Simulation summary

According to PET-OMat-S (machine-learned potential), cubic Cs₂KCoC₆N₆ (Fm3̄m, no. 225) has a conventional cell volume of 1563 Å³, a number of atoms in the cell of 64 and a volume per atom of 24.43 Å³.

At the r2SCAN+rVV10 level, tetragonal EuZnIn₃ intermetallic (I4mm, no. 107) shows a volume of the unit cell of 246.0 Å³, a number of atoms in the cell of 10 and a volume per atom of 24.60 Å³.

At the HSE level, tetragonal Mo₂Ag₂CoAl₃ intermetallic (P4mm, no. 99) (remark: doubtful) shows a volume of the conventional unit cell (8 atoms) of 122.6 Å³.

At the r²SCAN level, LaPrCu2O2S2 (P4mm) shows a conventional cell volume of 134.1 Å³ and a number of formula units Z of 1.

According to r²SCAN, monoclinic Pt₂Cu₃Au₂ intermetallic (C2/m, no. 12) has a cell volume of 202.2 Å³ and a number of atoms in the cell of 14.

At the GGA-PBE level, CsIrTe2 (R-3m) shows a volume of the unit cell (hexagonal axes, 12 atoms) of 378.2 Å³.

At the r²SCAN level, W2CrMo (P4/mmm) shows a volume of the unit cell of 59.09 Å³ and a number of atoms in the cell of 4.

According to GGA-PBEsol, β-Y₂Si₂O₇ (C2/m, no. 12) has a unit cell volume of 285.1 Å³, a number of atoms in the cell of 22 and a volume per atom of 12.96 Å³.

According to GAM, hexagonal InGaBP₃ (P6₃mc, no. 186) has a volume of the unit cell of 231.1 Å³, a number of formula units Z of 2 and a volume per atom of 19.26 Å³.

According to DFT-LDA, hexagonal potassium zinc antimonide KZnSb (P6₃/mmc, no. 194) has a unit cell volume of 172.7 Å³ and a number of atoms in the cell of 6.

According to MACE-MPA-0 (machine-learned potential), monoclinic TaW₄Mo intermetallic (P2₁/m, no. 11) has a conventional cell volume (Z = 2) of 195.8 Å³.

According to HSE, rhombohedral La₃Ga₆SiGe₅ (R3, no. 146) has a unit cell volume (hexagonal axes, Z = 3) of 1020 Å³.

At the r²SCAN level, cubic ScCo₂Zn intermetallic (Fm3̄m, no. 225) shows a volume of the conventional unit cell of 214.9 Å³ and a number of formula units Z of 4.

At the vdW-DF-C09 level, rhombohedral YSbO₃ (R3m, no. 160) shows a volume of the unit cell (hexagonal axes) of 261.0 Å³ and a number of formula units Z of 3.

According to GGA-PBEsol, orthorhombic FeRuGa₆ intermetallic (Pmn2₁, no. 31) has a cell volume V (16 atoms) of 262.0 Å³ and a volume per atom of 16.37 Å³.

According to GGA-PBE, half-Heusler TiPtGe (F4̄3m, no. 216) has a unit cell volume of 215.1 Å³, a number of atoms in the cell of 12 and a volume per atom of 17.92 Å³.

At the EAM (force field) level, orthorhombic Co₂PtAl₄ intermetallic (Imm2, no. 44) (remark: doubtful: it relaxed to a cell whose proportions differ from the given one's by over 8%) shows a unit cell volume (Z = 2) of 201.8 Å³.

According to r²SCAN, trigonal yttrium iron sulfide YFe₂S₂ (P3̄m1, no. 164) has a unit-cell volume (Z = 1) of 81.40 Å³.

According to PBE0, HgCl (I4/mmm) has a conventional cell volume (8 atoms) of 243.7 Å³ and a volume per atom of 30.46 Å³.

According to r²SCAN, Li7Sr2CuN4 (Imm2) has a unit-cell volume (Z = 2) of 383.0 Å³ and a volume per atom of 13.68 Å³.

At the PET-OMat-S (machine-learned potential) level, Ag2AuBi (F-43m) shows a volume of the conventional unit cell of 339.5 Å³ and a number of formula units Z of 4.

According to rev-vdW-DF2, antifluorite K₂Se has a cell volume of 447.6 Å³ and a number of formula units Z of 4.

At the r²SCAN level, Ga2AlSb3 (Cmc21) shows a volume of the unit cell (24 atoms) of 696.9 Å³.

According to PBEsol+D3(BJ)-ATM, trigonal Ga₃Al₃P₄N₂ (P3m1, no. 156) has a volume of the conventional unit cell of 197.6 Å³, a number of atoms in the cell of 12 and a volume per atom of 16.47 Å³.